Calculations on RbIn2TiI6 [P1] with r²SCAN+U+rVV10 yield an effective mass of electrons at an angle of 16° to the crystallographic a axis of 5.8 m_e, an effective electron mass at 11° to the [01−1] direction of 7.9 m_e and an effective electron mass at 13° to the [111] direction of 17 m_e.

Calculations on CaScF5 [Immm] with r2SCAN yield an electron mass parallel to the a-axis of 1.3 m_e and an electron effective mass along the b axis of 50 m_e.

Calculations on Sr3(SeO3)2I2 [C2] with r2SCAN yield an electron mass parallel to the a-axis of 1.8 m_e, an electron effective mass along the b axis of 3.1 m_e and an electron effective mass perpendicular to the ab plane of 4.4 m_e.

Calculations on RbSnBr2Cl [I4/mcm] with r²SCAN+rVV10 yield a me* in the ab plane of 0.34 m_e and an electron m* (∥ c) of 0.60 m_e.

With r²SCAN+rVV10, we obtain for TlIrH2Cl8 [P-1] an effective electron mass at 5° to the [110] direction of 1.5 m_e, a me* at 5° from the ab-plane normal of 3.8 m_e and an effective electron mass at 4° to the [1−10] direction of 13 m_e.

With r²SCAN+rVV10, we obtain for InI2Br [P-1] an effective electron mass at 14° to the [110] direction of 0.60 m_e, an effective electron mass at 17° to the [10−1] direction of 1.1 m_e and an effective electron mass at 23° to the [01−1] direction of 2.3 m_e.

With r2SCAN, we obtain for LiCeOS [P4/nmm] a me* in the ab plane of 2.1 m_e.

With r²SCAN+rVV10, we obtain for Bi2Te2Se [P21/m] an effective mass of electrons at an angle of 2° to the crystallographic a axis of 0.063 m_e, an electron effective mass along the b axis of 0.89 m_e and a me* at 2° from the ab-plane normal of 2.3 m_e.

Calculations on C6H8N2O2S2 [P21/c] with r²SCAN+rVV10 yield an electron mass parallel to the a-axis of 3.6 m_e and an electron effective mass along the b axis of 3.6 m_e.

Calculations on Sr2FeWO6 [P-1] with r²SCAN+U yield an effective mass of electrons at an angle of 2° to the crystallographic a axis of 0.98 m_e, an effective electron mass at 7° to the [01−1] direction of 3.2 m_e and an effective electron mass at 28° to the [1−1−1] direction of 14 m_e.

With r2SCAN, we obtain for BaBO2(OH) [P21/c] a conduction-band effective mass at 15° from the c axis of 0.49 m_e, an electron effective mass along the b axis of 0.55 m_e and a mn* at 15° to the bc-plane normal of 0.57 m_e.

With r²SCAN+rVV10, we obtain for CsCuS4 [P-1] an effective mass of electrons at an angle of 7° to the crystallographic a axis of 0.41 m_e, a me* at 6° from the ab-plane normal of 1.7 m_e and an effective electron mass at 17° to the [110] direction of 2.6 m_e.